Computed values

formula & symmetry & case & functional & remark & result \\
\hline
Li$_{2}$Ga$_{2}$Se$_{3}$S & C2 & - & r²SCAN & - & computed energy band gap 2.89 eV \\
L11 PtCu & R-3m & - & PBEsol + SOC & - & T$_{c}$ using a Morel–Anderson pseudopotential μ* of 0.10 0.00 K; T$_{c}$ using a Morel–Anderson pseudopotential μ* of 0.16 0.00 K \\
film of Fdd2 PtF$_{4}$(100) on Pnma LaFeO$_{3}$(110) & - & - & r²SCAN+rVV10 with HSE06 band edges & - & valence-band edge of PtF$_{4}$ above that of LaFeO$_{3}$ -0.49 eV; conduction-band edge of PtF$_{4}$ above that of LaFeO$_{3}$ -0.85 eV \\
Ge(SO$_{3}$)$_{2}$ & P2$_{1}$/c & O vacancy, Wyckoff position 4e (0.28, 0.17, 0.97), at the chemical potential limit most favorable to the defect & r²SCAN with HSE06 band edges & - & formation energy ΔE$_{f}$ with the Fermi level at the center of the bandgap 1.85 eV \\
YAgSnSb & P4/nmm & (104) surface & r²SCAN & - & surface energy 0.82 J/m^2 \\
NaInSe$_{2}$ & R$\bar{3}$m & - & r²SCAN & - & net magnetization 0.00 Bohr magnetons per atom \\
Ag$_{2}$Cr$_{2}$SnS$_{6}$ & C2/m & T/K = 600 & r²SCAN & - & a-axis κ$_{ph}$ within one 100 nm crystallite 2.0 W/mK; lattice thermal conductivity along the b axis within a single 100 nm grain 1.9 W/mK; c-axis lattice thermal conductivity of a single 100 nm grain 2.1 W/mK \\
CsLiZn$_{2}$Br$_{6}$ & C2/c & - & r²SCAN+rVV10 & - & ΔE$_{hull}$ 60 meV atom⁻¹; E$_{coh}$ 2.81 eV atom⁻¹; density 3.59 g/cm³ \\
MgCdO2 & R-3m & - & HSE & - & computed energy band gap 2.93 eV \\
Yb$_{2}$Cu$_{2}$O$_{5}$ & Pna2$_{1}$ & - & HSE & - & computed smallest direct gap 4.00 eV \\
Ca$_{2}$Ni$_{5}$Zn$_{5}$ & Pmmm & - & r²SCAN & - & bulk modulus B$_{0}$ 107 GPa \\
HfGe$_{2}$ & Cmcm & - & r²SCAN & without LO-TO splitting & ω$_{max}$(Γ) 237 cm⁻¹ \\
FrYSe$_{2}$ & R$\bar{3}$m & uniaxial strain ε = -1.6% along [11$\bar{2}$0] & PET-MAD-S 1.6 (machine-learned potential) & - & lowest optical phonon frequency at Γ (imaginary shown as negative) 37.35 cm⁻¹ \\
FeTiAsO$_{6}$ & P$\bar{3}$1c & - & r²SCAN+U & - & AFM ordering temperature (T$_{N}$) 48 K; MFA critical temperature T$_{c}$ 66 K; Weiss constant θ -71 K \\
BaRh$_{4}$Sb$_{2}$O$_{12}$ & I4/m & - & r²SCAN & elastically unstable & stiffness coefficient c$_{16}$ -44.0 GPa \\
Rb3ZnNi2F9 & P-3m1 & - & r²SCAN+U & - & largest spin magnetic moment in an atom-centered sphere 1.75 Bohr magnetons \\